{"compound": "InAl₃As₂Sb₂", "space_group": "R3m", "system": "(0001) in-plane biaxial strain of +3%, no out-of-plane cell relaxation", "method": "DFT-HSE06", "lowest optical phonon frequency at Γ (imaginary shown as negative) [cm-1]": 44.33}
{"compound": "Mg₂HgZnSe₄", "space_group": "P3m1", "method": "PET-OMat-S (machine-learned potential)", "lowest optical phonon frequency at Γ (imaginary shown as negative) [cm-1]": 24.86, "isotropic average of the lattice thermal conductivity tensor at 300 K [W/m-K]": 2.468, "lattice contribution to the thermal conductivity normal to the c axis at 300 K [W/m-K]": 3.076, "κph ∥ c at 300 K [W/m-K]": 1.254, "orientation-averaged phonon thermal conductivity at 300 K for isotopically pure material [W/m-K]": 2.541}
{"compound": "epsilon1-copper germanide", "space_group": "Pmmn", "system": "(001) in-plane biaxial strain of +0.75%", "method": "DFT-PBEsol", "lowest optical phonon frequency at Γ (imaginary shown as negative) [cm-1]": 107.0}
{"compound": "Ag₂ZnSiO₄", "space_group": "I4̄", "method": "SevenNet-l3i5 (machine-learned potential)", "lowest optical phonon frequency at Γ (imaginary shown as negative) [cm-1]": 42.68}